Simulation summary

crystal & symmetry & case & method & remark & result \\
\hline
AlP(110) [F$\bar{4}$3m]/ZnSnP$_2$(110) [I$\bar{4}$2d], fit 4 & - & - & HSE06 hybrid DFT & this method missed its lab check & valence-band offset (AlP minus ZnSnP$_2$) -0.82 eV; conduction-band offset (AlP minus ZnSnP$_2$) -0.28 eV \\
barium zinc antimonide (BaZn$_2$Sb$_2$) & Pnma & neutral Zn vacancy (VZn), Wyckoff position 4c at (0.1, 0.25, 0.45), Zn-rich limit & r²SCAN+rVV10 & - & defect formation energy (no ionic relaxation) 0.71 eV \\
YNbB4 & P6/mmm & - & r2SCAN meta-GGA & - & perceptual lightness L* 77; color coordinate a* 1; CIE b* 3; C* (CIELAB color) 3 \\
MoSnHfO6 & P42nm, tetragonal & - & r2SCAN meta-GGA & - & Hf 5d orbital occupancy per atom 1.6; hafnium 5d band centre (filled states only, valence band top at zero) -5.62 eV; Sn 5s orbital occupancy per atom 0.6; tin 5s band centre (filled states only, valence band top at zero) -8.54 eV; Sn 5p orbital occupancy per atom 0.9; tin 5p band centre (filled states only, valence band top at zero) -6.40 eV \\
spinel CoRh$_2$O$_4$ & - & - & r²SCAN+U & - & shear modulus μ 61 GPa; Young's modulus E 167 GPa \\
AgPtPS$_2$ & Cmc2$_1$ & - & r2SCAN meta-GGA & signs depend on the cell's orientation & linear electrooptic coefficient r42 (ionic term) -0.80 pm/V; linear electrooptic coefficient r23 (ionic term) -0.09 pm/V; linear electrooptic coefficient r33 (ionic term) -0.07 pm/V; linear electrooptic coefficient r51 (ionic term) -0.19 pm/V; linear electrooptic coefficient r13 (ionic term) -0.16 pm/V \\
lead zinc niobium oxide (Pb$_3$ZnNb$_2$O$_9$) & Cm & neutral O vacancy (VO), in the oxygen-rich limit & r2SCAN meta-GGA & - & defect formation enthalpy ΔH$_f$ 4.06 eV \\
ZnSe$_2$O$_5$ & Pbcn & electrons in the conduction band & r²SCAN + spin-orbit coupling & - & absolute Seebeck coefficient S(T = 900 K) at doping level N = 1e+18 cm⁻³ -703 μV/K; absolute Seebeck coefficient S(T = 900 K) at doping level N = 1e+19 cm⁻³ -505 μV/K; absolute Seebeck coefficient S(T = 900 K) at doping level N = 1e+20 cm⁻³ -309 μV/K; absolute Seebeck coefficient S(T = 900 K) at doping level N = 1e+21 cm⁻³ -134 μV/K \\
SrCu$_2$GaAl intermetallic & Imm2 & - & r2SCAN meta-GGA & - & distance between the nearest copper and aluminum atoms 2.47 Å; distance between the nearest copper and gallium atoms 2.51 Å; distance between the nearest strontium and gallium atoms 3.28 Å \\
P2Se & C2/m & - & r²SCAN+rVV10 & - & ΔE$_f$ 0.04 eV atom⁻¹ \\
LuAgSSe & R$\bar{3}$m & - & GGA-PBEsol & without LO-TO splitting & highest optical phonon frequency at Γ 294 1/cm \\
potassium thallium silver iodide (KTlAg$_2$I$_4$) & I222 & - & r²SCAN+rVV10 & - & average QTAIM atomic volume of K 22.6 Å3; average QTAIM atomic volume of Tl 32.9 Å3; average QTAIM atomic volume of Ag 25.1 Å3; average QTAIM atomic volume of I 46.2 Å3 \\
calcium cadmium oxide (CaCd$_3$O$_4$) & Pm$\bar{3}$m & - & r2SCAN meta-GGA & - & convex hull distance ΔE$_{hull}$ 1 meV atom⁻¹; cohesive energy 3.84 eV atom⁻¹; crystal density 6.95 g/cm³ \\
K2DyBiSe4 & P2/m & - & HSE06 hybrid DFT & 4f levels left out & calculated minimum vertical gap between the valence and conduction bands 2.58 eV \\
yttrium ruthenium telluride (Y$_4$RuTe) & Pnma & - & r2SCAN meta-GGA & the magnetic order is undecided & maximum local magnetic moment 0.07 μ_B; net magnetization 0.03 T; spin polarization ratio at the Fermi energy (absolute value) 7 % \\
cementite-type Co$_3$C & - & - & r2SCAN meta-GGA & - & max. phonon frequency 607 1/cm; average phonon frequency ⟨ω⟩ 276 1/cm; Debye temperature Θ$_D$ based on the mean phonon frequency ⟨ω⟩ 529 K; largest gap in the vibrational density of states (VDOS) 91 1/cm; phonon zero-point energy E$_{ZP}$ 51.3 meV atom⁻¹; mass-specific isochoric heat capacity at 298 K 0.448 J/g·K \\
thorium beryllium carbide (Th$_2$BeC$_2$) & I4/mmm & - & r2SCAN meta-GGA & - & width of the hyperbolic region 0.00 eV; mean interband ε″ (800–2500 nm) 11 \\
TlInO3 & R-3 & - & r²SCAN shifted to the HSE06 gap & - & refractive index at 589 nm (E ⊥ c) 2.66; n$_c$(589 nm) 2.52 \\
BaAuScTe2Se & Cmcm & - & r²SCAN+rVV10 & - & mean atoms-in-molecules (AIM) charge on Ba 1.40 e; mean atoms-in-molecules (AIM) charge on Au -0.29 e; mean atoms-in-molecules (AIM) charge on Sc 1.74 e; mean atoms-in-molecules (AIM) charge on Te -0.94 e; mean atoms-in-molecules (AIM) charge on Se -0.97 e \\
pyrochlore Pt$_2$In$_2$O$_7$ & - & - & HSE06 hybrid DFT & - & ΔE$_f$ -1.11 eV atom⁻¹ \\
lithium iron oxide (LiFeO$_3$) & P1 & Mn atom occupying a Fe lattice site (MnFe) (site 2 of 2), 1 out of 6 & r²SCAN+rVV10 & not the ground state; doubtful: it includes the strain energy of another functional's geometry & substitutional energy -1.21 eV \\
rubidium palladium hydride (Rb$_2$PdH$_6$) & Fm$\bar{3}$m & +0.8% uniaxial strain parallel to [110] & r2SCAN meta-GGA & - & atomic volume 17.3 Å³ per atom \\
In$_4$PAs$_2$Sb & P$\bar{4}$2m & - & r2SCAN meta-GGA & without LO-TO splitting & highest optical phonon frequency at Γ 287 1/cm \\
Rb$_2$TeO$_3$ & P2$_1$/c & - & HSE06 hybrid DFT & - & calculated VBM–CBM gap 5.08 eV \\
LiCrGe$_2$O$_6$ & C2/c & - & r²SCAN+U & - & calculated minimum vertical gap between the valence and conduction bands 3.20 eV \\
lanthanum cobalt oxide (La$_3$CoO$_7$) & Cmcm & - & r²SCANh & - & ΔE$_f$ -2.78 eV atom⁻¹ \\
Ru2MnGe & P4/mmm & - & r2SCAN meta-GGA & - & product of resistivity and electron mean free path along the least favourable axis 18.7 ×10⁻¹⁶ Ω m²; spin polarization of the current 58 % \\
Ba2CuO2F & R-3m & - & HSE06 hybrid DFT & doubtful & hole conductivity effective mass (directional harmonic mean) 3.568 m_e \\
LiAcSbH & P3m1 & - & r2SCAN meta-GGA & - & distance between the nearest lithium and hydrogen atoms 1.99 Å; distance between the nearest actinium and hydrogen atoms 2.66 Å; distance between the nearest lithium and antimony atoms 2.66 Å \\
BaAsH & P2$_1$/m & - & r²SCAN+rVV10 & - & conduction-band effective mass 0.43 m_e \\
La5AuSe4 & Immm & (001) surface, ending in half a plane of LaSe over LaAu & r²SCAN+rVV10 & - & E$_{vac}$ − E$_F$ 2.79 eV \\
La$_2$RhIn intermetallic & Cmcm & - & r2SCAN meta-GGA & - & ε″ (interband, 0.5 eV) 60; ε″ (interband, 0.75 eV) 42; ε″ (interband, 1 eV) 31; ε″ (interband, 1.25 eV) 22; ε″ (interband, 1.5 eV) 17; ε″ (interband, 2 eV) 16 \\